First-principles data

[r2SCAN+U] tetragonal MgFeSi4O10 [P4/ncc]: ΔE to next VB (same spin) = 0.00 eV, energy distance to the opposite-spin VBM = 0.42 eV
[r²SCAN] monoclinic Ag2CuF4 [C2/m]: ΔE to next VB (same spin) = 0.04 eV
[r²SCAN] hexagonal CmHSe [P-6m2]: ΔE to next VB (same spin) = 0.51 eV
[r2SCAN+U] La2MgMnO6 [C2/m]: ΔE to next VB (same spin) = 0.00 eV
[r2SCAN+rVV10] monoclinic Rb2Y2PaS6 [C2/m]: ΔE to next VB (same spin) = 2.32 eV, energy distance to the opposite-spin VBM = 2.33 eV
[r2SCAN+U] orthorhombic CaFeO(AsO4) [P2_12_12_1]: ΔE to next VB (same spin) = 0.00 eV
[r2SCAN+U] orthorhombic manganese carbonate [Pnma]: ΔE to next VB (same spin) = 0.08 eV
[r2SCAN+U] triclinic VP2O7 [P-1]: ΔE to next VB (same spin) = 0.02 eV
[r²SCAN] cubic K4AgCu3F12 [Im-3m]: ΔE to next VB (same spin) = 0.00 eV
[r2SCAN+rVV10] trigonal ordered CrSe0.5S1.5 [P3m1]: ΔE to next VB (same spin) = 0.00 eV
[r2SCAN+U] monoclinic Cr(Se2O5)(HSeO3) [P2_1/c]: ΔE to next VB (same spin) = 0.00 eV
[r2SCAN+rVV10] triclinic C18H32Cl2CoN12O4 [P-1]: ΔE to next VB (same spin) = 0.06 eV, energy distance to the opposite-spin VBM = 0.42 eV
[r2SCAN+rVV10] monoclinic Rb3Y2NpSe6 [C2/m]: ΔE to next VB (same spin) = 0.01 eV
[r2SCAN+U] orthorhombic LiMnAlO4 [Imma]: ΔE to next VB (same spin) = 0.01 eV
[r2SCAN+U] tetragonal zinc manganite [I4_1/amd]: ΔE to next VB (same spin) = 0.12 eV
[r2SCAN+U+rVV10] tetragonal Tl3Mn2Cl7 [I4/mmm]: ΔE to next VB (same spin) = 0.00 eV
[r²SCAN] monoclinic YRuO4 [P2_1/c]: ΔE to next VB (same spin) = 0.00 eV
[r2SCAN+U+rVV10] Li4VBr6F [Cm]: ΔE to next VB (same spin) = 0.03 eV
[r²SCAN] Li5PtO4 [P-1]: ΔE to next VB (same spin) = 0.11 eV
[r2SCAN+U+rVV10] orthorhombic Na2VBr2Cl2 [Cmmm]: ΔE to next VB (same spin) = 0.00 eV
[r2SCAN+U] orthorhombic CdNiSnO4 [Imma]: ΔE to next VB (same spin) = 0.25 eV
[r2SCAN+U] trigonal Ba2Ti2F11 [P3_221]: ΔE to next VB (same spin) = 0.00 eV
[r2SCAN+U] monoclinic NiFe2(PO4)2 [P2_1/c]: ΔE to next VB (same spin) = 0.00 eV, energy distance to the opposite-spin VBM = 0.02 eV
[r2SCAN+U] BaCo2Sn4O11 [C2/c]: ΔE to next VB (same spin) = 0.06 eV